Computed values

Formula  Symmetry  Functional  Total magnetic moment per atom [μB per atom]
rhombohedral CaLi2Na2P2  R-3m  r²SCAN+rVV10  0.00